{"compound": "yttrium iron molybdenum oxide Y2FeMoO6", "space_group": "P21/c, monoclinic", "method": "HSE", "magnetic moment per formula unit [μB]": 2.0}
{"compound": "ThCr2Si2-type BaRh2As2", "method": "r²SCAN", "net magnetic moment per f.u. [μ_B]": 0.00}
{"compound": "GdNbO4", "space_group": "I41/amd", "method": "BEEF-vdW", "remark": "other calculations of this phase find no net moment", "total magnetic moment [μB per formula unit]": 7.00}
{"compound": "CsLu(SO4)2", "space_group": "P-3m1, trigonal", "method": "r²SCAN", "net magnetic moment per f.u. [μ_B]": 0.00}